First-principles data

compound & symmetry & theory & formation energy [eV per atom] \\
\hline
Cu3Zr4 & R-3m & DFT (r2SCAN) & -0.03 \\
Fe2Mn4Cs3Sb6 & C2/m & DFT (r2SCAN) & -0.34 \\